Computed values

Q: What does r²SCAN+rVV10 give for AuCs₆Br₂Cl₃ (C2/m, #12)?
A: The distance to the next valence band is 0.91 eV.

Task: estimate the r²SCAN+rVV10 result for Cs₃Te₂S (P6̄2m, #189).
Answer: distance to the next valence band 0.00 eV

Task: estimate the r2SCAN result for B2 NaCl (Pm-3m).
Answer: distance to the next valence band 1.69 eV

Q: What does r²SCAN+rVV10 give for C₁₃H₁₄O₃S (P1̄, #2)?
A: The distance to the next valence band is 0.00 eV.

Task: estimate the r2SCAN result for MgScO(BO3) (Pnma).
Answer: distance to the next valence band 0.00 eV

Q: What does r²SCAN+rVV10 give for Tl₄TeBr₂ (I4̄2d, #122)?
A: The distance to the next valence band is 0.00 eV.

Task: estimate the r²SCAN+rVV10 result for C₄H₆N₄ (C2/c, #15).
Answer: distance to the next valence band 0.01 eV

Task: estimate the r2SCAN result for Sc2TiO5 (Cmc21).
Answer: distance to the next valence band 0.10 eV

Task: estimate the r²SCAN+rVV10 result for C₁₄H₁₈O₂ (P1̄, #2).
Answer: distance to the next valence band 0.02 eV

Task: estimate the r2SCAN result for LiNa₂P (P6₃/mmc, #194).
Answer: distance to the next valence band 0.00 eV

Task: estimate the r²SCAN+rVV10 result for InScSe₂ (R3̄m, #166).
Answer: distance to the next valence band 1.52 eV

Q: What does r²SCAN+rVV10 give for AcTlCl (R3̄m, #166)?
A: The distance to the next valence band is 0.11 eV.

Q: What does r2SCAN give for NaBaAgH4 (P3m1)?
A: The distance to the next valence band is 0.29 eV.

Task: estimate the r²SCAN+rVV10 result for CsBCl₃ (Pnnm, #58).
Answer: distance to the next valence band 0.00 eV

Q: What does r²SCAN+rVV10 give for Cs₂SiTe₂Se (C2/m, #12)?
A: The distance to the next valence band is 0.00 eV.

Task: estimate the r2SCAN result for ErLaO₃ (Pnma, #62).
Answer: distance to the next valence band 0.00 eV

Task: estimate the r2SCAN result for MgCuLiS₂ (Pccm, #49).
Answer: distance to the next valence band 0.18 eV

Task: estimate the r²SCAN+rVV10 result for ThIrSb (F-43m).
Answer: distance to the next valence band 0.00 eV

Q: What does r2SCAN give for Ga₂SrBa₂O₆ (I4/mmm, #139)?
A: The distance to the next valence band is 0.08 eV.

Q: What does r²SCAN+rVV10 give for PdAg₃Br₇ (Cm, #8)?
A: The distance to the next valence band is 0.03 eV.

Task: estimate the r²SCAN+rVV10 result for AcLi₂KCl₆ (R3, #146).
Answer: distance to the next valence band 0.03 eV

Q: What does r2SCAN give for MnBaH₉ (P6₃/mmc, #194)?
A: The distance to the next valence band is 0.00 eV.

Task: estimate the r²SCAN+rVV10 result for Tl₃K₂RbI₆ (C2/m, #12).
Answer: distance to the next valence band 0.04 eV

Q: What does r²SCAN+rVV10 give for K₅Br₄F (I4/mmm, #139)?
A: The distance to the next valence band is 0.00 eV.